First-principles data

r²SCAN gives rhombohedral Sc4SnZn3 [R-3m, no. 166] an atomic volume of 19.4 A^3/atom.
r²SCAN+rVV10 predicts that Sr4AuN2 [Cmcm] has a DOS(E_F) of 0.35 per eV per atom.